{"formula": "Ge1 S3 Sc4", "sg": "R-3m", "case": "spin-orbit: if heavy", "xc": "isotropic Eliashberg theory in r2SCAN", "superconducting temperature by isotropic Eliashberg theory in r2SCAN, with any correction for spin-orbit coupling [K]": 1.5}
{"formula": "Cu1 Li2 Si2", "sg": "I41/amd", "case": "spin-orbit: if heavy", "xc": "isotropic Eliashberg theory in r2SCAN", "superconducting temperature by isotropic Eliashberg theory in r2SCAN, with any correction for spin-orbit coupling [K]": 0.0}